{"compound": "Pr2Nd3PuN6", "space_group": "C2/m, #12", "method": "DFT-r2SCAN", "volume per atom [Å^3/atom]": 17}
{"compound": "BaMgPdSn2", "space_group": "P4/nmm", "method": "DFT-r2SCAN", "DOS(EF) (with SOC) [per eV per atom]": 0.43}
{"compound": "BiCuPdSe3", "space_group": "P212121", "system": "Bi vacancy, in the growth that favours it most", "method": "r2SCAN with HSE06 band edges", "formation energy in the 0 charge state with the Fermi level at the valence band maximum [eV]": 1.73, "formation energy in the -3 charge state with the Fermi level at the valence band maximum [eV]": 3.49}
{"compound": "Ti3Nb4Mo2", "space_group": "C2/m, #12", "method": "DFT-r2SCAN", "average QTAIM charge of Ti [e]": 0.96, "average QTAIM charge of Nb [e]": -0.24, "average QTAIM charge of Mo [e]": -0.96}